Calculations on a cadmium interstitial (Cd_i) in CdSO4·H2O (P21/c) (at the defect's most favorable μ limit) with r2SCAN with HSE06 band edges yield an E_f(q = +2, E_F = E_VBM) of -3.93 eV, an E_f(q = 0, E_F = E_VBM) of 4.16 eV, an E_f(q = -1, E_F = E_VBM) of 8.82 eV and an E_f(q = -2, E_F = E_VBM) of 13.72 eV.
Calculations on a substitutional fluorine impurity at the tellurium site (FTe) in Cu2TiTe3 (C2/m) (4i, frac. coords. 0.42 0 0.64, growth conditions minimizing the defect's E_form) with r2SCAN with HSE06 band edges (remark: further charges may be stable) yield an E_f(q = +1, E_F = E_VBM) of 1.51 eV and an E_f(q = 0, E_F = E_VBM) of 1.65 eV.
Calculations on a substitutional nitrogen impurity at the oxygen site (NO) in Ba2Hf3O8 (C2/m) (4i, frac. coords. 0.09 0 0.4, growth conditions minimizing the defect's E_form) with r2SCAN with HSE06 band edges yield an E_f(q = +3, E_F = E_VBM) of -0.97 eV, an E_f(q = 0, E_F = E_VBM) of 2.14 eV and an E_f(q = -1, E_F = E_VBM) of 4.18 eV.
With r2SCAN with HSE06 band edges, we obtain for a selenium vacancy defect (VSe) in Bi2O2Se (bismuth oxyselenide) (I4/mmm) (at the defect's most favorable μ limit) (remark: further charges may be stable) an E_f(q = +2, E_F = E_VBM) of -1.37 eV, an E_f(q = +1, E_F = E_VBM) of -0.28 eV and an E_f(q = 0, E_F = E_VBM) of 0.82 eV.
With r2SCAN with HSE06 band edges, we obtain for a substitutional nitrogen impurity at the selenium site (NSe) in Mg6Se5S (C2/m) (Wyckoff position 4g (0, 0.33, 0), chemical potential limit giving the lowest defect formation energy) an E_f(q = +2, E_F = E_VBM) of 1.48 eV and an E_f(q = -1, E_F = E_VBM) of 2.56 eV.
With r2SCAN with HSE06 band edges, we obtain for Li on Zn's site in Mg3ZnO4 (P-43m) (in the growth that favours it most) (remark: further charges may be stable) an E_f(q = +1, E_F = E_VBM) of 2.52 eV, an E_f(q = 0, E_F = E_VBM) of 1.56 eV and an E_f(q = -1, E_F = E_VBM) of 3.36 eV.
Calculations on interstitial H in Zn2TaN3 (Cmc21) (in the growth that favours it most) with r2SCAN with HSE06 band edges yield an E_f(q = +1, E_F = E_VBM) of -0.75 eV and an E_f(q = -1, E_F = E_VBM) of 4.65 eV.
With r2SCAN with HSE06 band edges, we obtain for a substitutional oxygen impurity at the nitrogen site (ON) in gamma-silicon nitride (Fd-3m) (at the defect's most favorable μ limit) an E_f(q = +1, E_F = E_VBM) of -1.37 eV and an E_f(q = -1, E_F = E_VBM) of 7.61 eV.
Calculations on a substitutional aluminum impurity at the titanium site (AlTi) in Ti(SeO3)2 (P21/c) (at the defect's most favorable μ limit) with r2SCAN with HSE06 band edges yield an E_f(q = +1, E_F = E_VBM) of 1.15 eV and an E_f(q = -1, E_F = E_VBM) of 2.25 eV.
With r2SCAN with HSE06 band edges, we obtain for a substitutional aluminum impurity at the germanium site (AlGe) in kesterite-type Ag2ZnGeS4 (at the defect's most favorable μ limit) an E_f(q = +1, E_F = E_VBM) of 1.38 eV, an E_f(q = 0, E_F = E_VBM) of 1.12 eV and an E_f(q = -1, E_F = E_VBM) of 1.24 eV.
With r2SCAN+rVV10 with HSE06 band edges, we obtain for a substitutional sulfur impurity at the oxygen site (SO) in alpha-lead(II) oxide (P4/nmm) (at the defect's most favorable μ limit) (remark: further charges may be stable) an E_f(q = +2, E_F = E_VBM) of 1.09 eV and an E_f(q = 0, E_F = E_VBM) of 1.51 eV.
With r2SCAN with HSE06 band edges, we obtain for a substitutional carbon impurity at the oxygen site (CO) in α-PbO2-type tin dioxide (at the defect's most favorable μ limit) (remark: further charges may be stable) an E_f(q = +4, E_F = E_VBM) of -4.24 eV, an E_f(q = +3, E_F = E_VBM) of -1.90 eV, an E_f(q = +1, E_F = E_VBM) of 1.91 eV, an E_f(q = 0, E_F = E_VBM) of 4.67 eV and an E_f(q = -1, E_F = E_VBM) of 7.65 eV.
Calculations on interstitial Ge in HfGeO4 (I41/a) (in the growth that favours it most) with r2SCAN with HSE06 band edges (remark: further charges may be stable) yield an E_f(q = -2, E_F = E_VBM) of 16.73 eV.
Calculations on H on O's site in wurtzite ZnO (P63mc) (in the growth that favours it most) with r2SCAN with HSE06 band edges (remark: further charges may be stable) yield an E_f(q = +1, E_F = E_VBM) of -0.82 eV and an E_f(q = 0, E_F = E_VBM) of 1.67 eV.
Calculations on Y on Ca's site in rock-salt CaO (Fm-3m) (in the growth that favours it most) with r2SCAN with HSE06 band edges (remark: further charges may be stable) yield an E_f(q = +1, E_F = E_VBM) of -4.43 eV and an E_f(q = 0, E_F = E_VBM) of 0.85 eV.
Calculations on a calcium vacancy defect (VCa) in Ca5Sn2As6 (Pbam) (Wyckoff position 4g (0.13, 0.57, 0), chemical potential limit giving the lowest defect formation energy) with r2SCAN+rVV10 with HSE06 band edges yield an E_f(q = +2, E_F = E_VBM) of 1.94 eV, an E_f(q = 0, E_F = E_VBM) of 1.71 eV, an E_f(q = -1, E_F = E_VBM) of 1.73 eV and an E_f(q = -2, E_F = E_VBM) of 1.78 eV.